Simulation summary

Cu₂CdGeTeS₃ in Cm, electrons as charge carriers by HSE06 with spin–orbit coupling => thermopower at 600 K for a doping level of 1e+18 cm⁻³ -358 μV/K, thermopower at 600 K for a doping level of 1e+19 cm⁻³ -179 μV/K, thermopower at 600 K for a doping level of 1e+20 cm⁻³ -87 μV/K
Ba₂Ti₄O₉F₂ in C2/m, electrons as charge carriers by r²SCAN with spin–orbit coupling => thermopower at 600 K for a doping level of 1e+18 cm⁻³ -733 μV/K, thermopower at 600 K for a doping level of 1e+19 cm⁻³ -534 μV/K, thermopower at 600 K for a doping level of 1e+20 cm⁻³ -335 μV/K, thermopower at 600 K for a doping level of 1e+21 cm⁻³ -132 μV/K